Simulation summary

HSE run on PdNi7 (P-6m2) (remark: doubtful: the cell isn't fully relaxed) finished: magnetic moment = 6.59 μB/formula unit
r2SCAN+U run on CoHfF6 (R-3m) finished: magnetic moment = 0.00 μB/formula unit
AM05 run on LaFeAl2O6 (Fm-3m) (remark: not the ground state) finished: magnetic moment = 4.87 μB/formula unit
HSE run on Fe2GaO4 (P4122) finished: magnetic moment = 1.00 μB/formula unit
LDA run on CaNi4O8 (R-3m) (remark: other calculations of this phase find no net moment) finished: magnetic moment = 1.75 μB/formula unit
r²SCAN run on Ba21Bi8Br18 (Fm-3m) finished: magnetic moment = 0.00 μB/formula unit
r²SCAN run on K4MgTe3O12 (Im-3m) finished: magnetic moment = 0.00 μB/formula unit
r2SCAN0 run on NaYbS2 (R-3m) (remark: in its own antiferromagnetic order) finished: magnetic moment = 0.00 μB/formula unit
HSE run on Co2GaGe (Fm-3m) finished: magnetic moment = 1.86 μB/formula unit
r2SCAN+rVV10 run on Zr2Se5S (Pm) finished: magnetic moment = 0.00 μB/formula unit
r2SCAN+rVV10 run on KCdP (P4/nmm) finished: magnetic moment = 0.00 μB/formula unit
r²SCAN run on MgNiGe (Pnma) finished: magnetic moment = 0.00 μB/formula unit
GGA-PBEsol run on Ba2CuWO6 (I4/mmm) (remark: other calculations of this phase find no net moment) finished: magnetic moment = 0.86 μB/formula unit
GGA-PBEsol run on NiRhPb3 (Pnma) finished: magnetic moment = 0.00 μB/formula unit
r²SCAN run on V4PdPt5 (P4/mmm) finished: magnetic moment = 0.00 μB/formula unit
r2SCAN+U run on LiCr3O6 (R3) finished: magnetic moment = 7.0 μB/formula unit
vdW-DF2 run on Fe6Ga (C2/m) finished: magnetic moment = 12.73 μB/formula unit
HSE12 run on Zn2Cr3AlSe8 (R-3m) (remark: other calculations of this phase find no net moment) finished: magnetic moment = 9.00 μB/formula unit
r²SCAN run on HfTi2TaNbC4N (Imm2) finished: magnetic moment = 0.00 μB/formula unit
GGA-PBEsol run on Bi2RuNiO6 (P4/mmm) (remark: another spin order may be lower) finished: magnetic moment = 2.55 μB/formula unit
r2SCAN+U run on CaMnZr2O6 (R3) finished: magnetic moment = 0.00 μB/formula unit
r²SCAN run on LaNiSn (C2/m) finished: magnetic moment = 0.00 μB/formula unit
r²SCAN run on W4Ge3 (P4/mmm) finished: magnetic moment = 0.00 μB/formula unit
r²SCAN run on Cs2Cu4TiMoTe4Se4 (C2) finished: magnetic moment = 0.00 μB/formula unit